DFT results

Crystal, Symmetry, Method, Result, lab value
titanium(IV) selenide (TiSe2), "R3̄m, rhombohedral", r²SCAN+rVV10, energy above hull 11 meV/atom; cohesive energy 4.73 eV/atom; states at Fermi level 0.18 per eV per atom; unenhanced Sommerfeld coefficient 1.29 mJ/(mol K²); density 5.01 g/cm³, "TiSe2 (P-3m1): cohesive energy = 4.49 eV per atom (heats of formation); TiSe2 (hexagonal, P-3m1): density = 5.26 g/cm³"
ScMnFeGe₂, "I4̄m2, tetragonal", r²SCAN, energy above hull 30 meV/atom; cohesive energy 4.36 eV/atom; states at Fermi level 0.50 per eV per atom; unenhanced Sommerfeld coefficient 5.90 mJ/(mol K²); density 6.36 g/cm³, -
Li₅Ce₃S₈, "R3̄m, rhombohedral", r²SCAN, energy above hull 39 meV/atom; cohesive energy 4.54 eV/atom; states at Fermi level 0.80 per eV per atom; unenhanced Sommerfeld coefficient 30.1 mJ/(mol K²); density 3.55 g/cm³, -
La2ZrZn, P4mm, r²SCAN, energy above hull 106 meV/atom; cohesive energy 3.83 eV/atom; states at Fermi level 0.90 per eV per atom; unenhanced Sommerfeld coefficient 8.44 mJ/(mol K²); density 6.64 g/cm³, -
Y₃CoIn, "P1̄, triclinic", r²SCAN, energy above hull 99 meV/atom; cohesive energy 4.17 eV/atom; states at Fermi level 0.61 per eV per atom; unenhanced Sommerfeld coefficient 7.15 mJ/(mol K²); density 5.61 g/cm³, -
LaZn₂Al₄, "Cmmm, orthorhombic", r²SCAN, energy above hull 60 meV/atom; cohesive energy 3.34 eV/atom; states at Fermi level 0.35 per eV per atom; unenhanced Sommerfeld coefficient 5.74 mJ/(mol K²); density 4.77 g/cm³, -
Sc₅As₄S, "Immm, orthorhombic", r²SCAN, energy above hull 3 meV/atom; cohesive energy 5.18 eV/atom; states at Fermi level 0.20 per eV per atom; unenhanced Sommerfeld coefficient 4.8 mJ/(mol K²); density 4.63 g/cm³, -
CoPtGeAs, P3m1, r²SCAN, energy above hull 125 meV/atom; cohesive energy 4.54 eV/atom; states at Fermi level 0.46 per eV per atom; unenhanced Sommerfeld coefficient 4.36 mJ/(mol K²); density 10.95 g/cm³; formation energy with spin-orbit coupling -0.240 eV/atom, -